Crystal  Space group  Theory  Result
indium gallium nitride InGa3N4  P3m1, trigonal  r²SCAN + spin-orbit coupling  SOC-induced valence-band spin splitting 0.00 meV; CB spin splitting 0.00 meV
gold rhodium chloride AuRhCl4  C2/c, monoclinic  r²SCAN + spin-orbit coupling  SOC-induced valence-band spin splitting 0.00 meV; valence-band spin-splitting constant 0.00 eV Å; CB spin splitting 0.00 meV; conduction-band spin-splitting coefficient α 0.00 eV Å
bismuth fluoride BiF5  I4/m, tetragonal  r²SCAN + spin-orbit coupling  SOC-induced valence-band spin splitting 0.00 meV; valence-band spin-splitting constant 0.00 eV Å; CB spin splitting 0.00 meV; conduction-band spin-splitting coefficient α 0.00 eV Å
NO2F  P21/c, monoclinic  r²SCAN + spin-orbit coupling  SOC-induced valence-band spin splitting 0.00 meV; valence-band spin-splitting constant 0.00 eV Å; CB spin splitting 0.00 meV; conduction-band spin-splitting coefficient α 0.00 eV Å
K2PbP4O12  I-4, tetragonal  r²SCAN + spin-orbit coupling  SOC-induced valence-band spin splitting 0.00 meV; CB spin splitting 110 meV; conduction-band spin-splitting coefficient α 0.45 eV Å
C11H8CdClN3S  P-1, triclinic  r²SCAN + spin-orbit coupling  SOC-induced valence-band spin splitting 0.00 meV; valence-band spin-splitting constant 0.00 eV Å; CB spin splitting 0.00 meV; conduction-band spin-splitting coefficient α 0.00 eV Å
C8H16N2O2  P21/c  r²SCAN + spin-orbit coupling  SOC-induced valence-band spin splitting 0.00 meV; valence-band spin-splitting constant 0.00 eV Å; CB spin splitting 0.00 meV; conduction-band spin-splitting coefficient α 0.00 eV Å
Sr9As4S15  R3m, rhombohedral  r²SCAN + spin-orbit coupling  SOC-induced valence-band spin splitting 0.00 meV; CB spin splitting 0.00 meV
lithium lead vanadium oxide LiPbVO5  C2/c, monoclinic  r²SCAN + spin-orbit coupling  SOC-induced valence-band spin splitting 0.00 meV; valence-band spin-splitting constant 0.00 eV Å; CB spin splitting 0.00 meV; conduction-band spin-splitting coefficient α 0.00 eV Å
sodium indium gallium chloride NaInGa2Cl8  P-3, trigonal  r²SCAN + spin-orbit coupling  SOC-induced valence-band spin splitting 0.00 meV; valence-band spin-splitting constant 0.00 eV Å; CB spin splitting 0.00 meV; conduction-band spin-splitting coefficient α 0.00 eV Å
Hg2TeO3  Pma2, orthorhombic  r²SCAN + spin-orbit coupling  SOC-induced valence-band spin splitting 0.00 meV; CB spin splitting 28 meV; conduction-band spin-splitting coefficient α 0.30 eV Å
potassium protactinium oxide K3PaO4  Cmmm, orthorhombic  r²SCAN + spin-orbit coupling  SOC-induced valence-band spin splitting 0.00 meV; valence-band spin-splitting constant 0.00 eV Å; CB spin splitting 0.00 meV; conduction-band spin-splitting coefficient α 0.00 eV Å
GeSbSe  Pnna, orthorhombic  r²SCAN + spin-orbit coupling  SOC-induced valence-band spin splitting 0.00 meV; valence-band spin-splitting constant 0.00 eV Å; CB spin splitting 0.00 meV; conduction-band spin-splitting coefficient α 0.00 eV Å
calcium lead gallium oxide CaPbGa4O8  Imm2, orthorhombic  r²SCAN + spin-orbit coupling  SOC-induced valence-band spin splitting 0.00 meV; valence-band spin-splitting constant 0.06 eV Å; CB spin splitting 230 meV
silver niobium sulfide Ag3NbS4  Pmn21, orthorhombic  r²SCAN + spin-orbit coupling  SOC-induced valence-band spin splitting 0.00 meV; valence-band spin-splitting constant 0.12 eV Å; CB spin splitting 0.00 meV
K3YBi2S6  C2/m  r²SCAN + spin-orbit coupling  SOC-induced valence-band spin splitting 0.00 meV; valence-band spin-splitting constant 0.00 eV Å; CB spin splitting 0.00 meV; conduction-band spin-splitting coefficient α 0.00 eV Å